DFT results

NiAs-type platinum monobismuthide by PET-OMat-S (machine-learned potential) → cell volume (Z = 2) 94.42 Å³, volume per atom 23.60 Å³
CdZnTe2 in P-4m2 by revPBE → cell volume (4 atoms) 134.1 Å³
Th$_{3}$Si$_{2}$ in No. 127 by r2SCAN → cell volume 257.2 Å³, number of formula units Z 2
Pb2SnHfO6 in P4mm by PBE → cell volume (Z = 1) 143.0 Å³, volume per atom 14.30 Å³
Hf2TiN3 in P-3m1 by r2SCAN → cell volume (Z = 1) 65.64 Å³
Ba$_{3}$ZnAlSn$_{2}$ in No. 44 by HISS+SOC → cell volume (14 atoms) 498.6 Å³
MgI2 in R-3m by rVV10 → cell volume (hexagonal axes, Z = 6) 624.3 Å³, volume per atom 34.69 Å³
Ba2Pb(PO4)2 in R-3m by r2SCAN → cell volume (hexagonal axes) 559.3 Å³, number of formula units Z 3
Na2CN2 in C2/m by HSE06 → cell volume (Z = 2) 131.3 Å³, volume per atom 13.13 Å³
Zn2Si in Fd-3m by PBEsol → cell volume (Z = 8) 365.4 Å³
CaNi(SO$_{4}$)$_{2}$ in No. 12 by r2SCAN+U → cell volume (24 atoms) 290.9 Å³
Mg$_{2}$CdC$_{3}$N$_{6}$ in No. 12 by LDA → cell volume 266.9 Å³, number of formula units Z 2
MgCr$_{3}$(SO$_{4}$)$_{6}$ in No. 146 by r2SCAN → cell volume (hexagonal axes) 1270 Å³, number of atoms in the cell 102, volume per atom 12.45 Å³
BaAg$_{2}$SiTeSe$_{3}$ in No. 1 by r2SCAN+rVV10 → cell volume 216.9 Å³, number of formula units Z 1
NaPb2IO6 in Fm-3m by r2SCAN → cell volume (40 atoms) 544.4 Å³
WPbO4 in Pnna by LDA → cell volume (24 atoms) 322.3 Å³, volume per atom 13.43 Å³
IrCoGe$_{2}$ in No. 4 by r2SCAN → cell volume (Z = 2) 110.5 Å³
RbAu3Se2 in P-3m1 by rev-vdW-DF2 → cell volume 170.4 Å³, number of atoms in the cell 6
Er$_{5}$Ru$_{2}$O$_{12}$ in No. 12 by r2SCAN → cell volume 481.8 Å³, number of formula units Z 2
PuMo$_{2}$Si$_{2}$C in No. 123 by r2SCAN → cell volume (6 atoms) 93.78 Å³
ZnBe$_{3}$ReN$_{5}$ in No. 9 by r2SCAN+rVV10 → cell volume 377.2 Å³, number of atoms in the cell 40, volume per atom 9.430 Å³
LiRuO2 in Fd-3m by SCAN → cell volume 585.0 Å³, number of atoms in the cell 64
Pt$_{3}$PdGe$_{4}$ in No. 6 by PBE → cell volume (Z = 1) 134.5 Å³, volume per atom 16.82 Å³
Th$_{7}$Rh$_{3}$ in No. 186 by r2SCANh → cell volume 543.6 Å³, number of atoms in the cell 20
Ba$_{5}$SrPbSnO$_{2}$ in No. 123 by SevenNet-0+D3(BJ) (machine-learned potential) → cell volume (Z = 1) 320.2 Å³, volume per atom 32.02 Å³
NiIr$_{2}$Cu$_{21}$ in No. 10 by PBEsol → cell volume 277.6 Å³, number of formula units Z 1, volume per atom 11.57 Å³
ordered In$_{0.5}$Ga$_{0.5}$Se in No. 160 by HSE06+D3(BJ) → cell volume (hexagonal axes, 24 atoms) 618.2 Å³
Hf$_{3}$Ni$_{2}$Au$_{3}$ in No. 189 by r2SCAN → cell volume 136.2 Å³, number of formula units Z 1
KMnVO$_{4}$ in No. 63 by r2SCAN+U → cell volume (Z = 4) 444.4 Å³, volume per atom 15.87 Å³
Hf$_{2}$TiRu$_{2}$NiGa$_{2}$Al in No. 6 by r2SCAN → cell volume (Z = 1) 140.4 Å³
SrCaSn in No. 62 by CAM-B3LYP+SOC → cell volume 418.6 Å³, number of atoms in the cell 12
Mo3WRh8 in Cm by SevenNet-0 (machine-learned potential) → cell volume (24 atoms) 351.6 Å³, volume per atom 14.65 Å³